{"formula": "SrAgAu2Ga2", "sg": "P-3m1, No. 164", "xc": "r2SCAN meta-GGA", "permittivity at 633 nm (ε1)": -4.4, "permittivity at 633 nm (ε2)": 15}
{"formula": "Cd4BeS5", "sg": "I-4, No. 82", "xc": "BSE on r2SCAN", "linear dichroism of the Be K edge [Mb]": 0.86, "depth of the Be K edge's first peak under the conduction band by the Bethe-Salpeter equation [eV]": -0.8}
{"formula": "Mg3Hf2TiIr3Ga3", "sg": "Imm2, No. 44", "case": "+3.6% equibiaxial strain in (001)", "xc": "PET-OMAD-S (machine-learned potential)", "energy relative to the unstrained cell [meV/atom]": 9.958, "mean in-plane stress, positive in tension [GPa]": 3.235}
{"formula": "potassium metavanadate", "sg": "P2_1/m, No. 11", "xc": "r2SCAN meta-GGA", "electron density of states mass [m_e]": 12, "effective density of conduction states at 300 K [per cm³]": 1e+21, "distance to the next conduction band [eV]": 0.24, "hole mass [m_e]": 3.2, "hole density of states mass [m_e]": 6.9, "effective density of valence states at 300 K [per cm³]": 4.6e+20}
{"formula": "RaPuF6", "sg": "R-3m, No. 166", "xc": "r2SCAN shifted to the HSE06 gap", "refractive index at long wavelengths": 1.36, "electronic permittivity": 1.86, "refractive index at 589 nm": 1.37, "birefringence at long wavelengths": 0.016, "birefringence at 589 nm": 0.017, "Abbe number": 71}
{"formula": "YScMnNiIr", "sg": "P2/c", "case": "no spin", "xc": "r2SCAN meta-GGA", "volume [Å³/atom]": 17.4}
{"formula": "LaRh2P2", "sg": "I4/mmm", "xc": "r2SCAN meta-GGA", "shear modulus [GPa]": 73.1, "Young's modulus [GPa]": 190, "Poisson ratio": 0.30, "density [g/cm³]": 7.95, "hydrostatic bulk modulus [GPa]": 161, "universal anisotropy index": 0.02}
{"formula": "La2SeF2Cl2", "sg": "R-3m, No. 166", "case": "uniaxially strained by +2.4% along [1-100], zero transverse strain", "xc": "r2SCAN+D3(BJ)", "energy relative to the unstrained cell [meV/atom]": 5.035, "uniaxial stress, positive in tension [GPa]": 2.878}
{"formula": "Ba3Hf2TiO9", "sg": "P-3m1", "xc": "SevenNet-0 (machine-learned potential)", "lowest optical phonon at the zone centre (negative if imaginary) [cm⁻¹]": 79.63}
{"formula": "LaH2I", "sg": "P-3m1, No. 164", "xc": "rVV10", "bulk modulus [GPa]": 35}
{"formula": "Sc2PtAl", "sg": "Fm-3m", "case": "(110) surface", "xc": "r2SCAN meta-GGA", "work function [eV]": 3.78}
{"formula": "Sr2Pd", "sg": "C2/m", "xc": "r2SCAN+rVV10", "field gradient Vzz (Pd) [×10²¹ V/m²]": -5.49, "field gradient's asymmetry (Pd)": 0.69, "quadrupole coupling size (Pd) [MHz]": 87.6, "highest NQR line (Pd) [MHz]": 24.4}
{"formula": "SrN6(001) (Fddd) covered by KBr(100) (Fm-3m)", "xc": "r2SCAN+rVV10 with HSE06 band edges", "valence offset (film less substrate) [eV]": 0.693, "conduction offset (film less substrate) [eV]": 1.29}
{"formula": "CsPd2F5", "sg": "Imma, No. 74", "xc": "r2SCAN meta-GGA", "shear modulus [GPa]": 12.9, "Young's modulus [GPa]": 35.0, "Poisson ratio": 0.35, "density [g/cm³]": 5.32, "hydrostatic bulk modulus [GPa]": 36.7, "universal anisotropy index": 2.5}
{"formula": "Ta2FeNi9", "sg": "P4/mmm, No. 123", "xc": "r2SCAN meta-GGA", "mean Bader basin volume (Ta) [Å³]": 12.3, "mean Bader basin volume (Fe) [Å³]": 10.5, "mean Bader basin volume (Ni) [Å³]": 11.7}
{"formula": "SrRhZnSi2", "sg": "I-4m2", "xc": "r2SCAN meta-GGA", "states at the Fermi level [per eV per atom]": 0.52}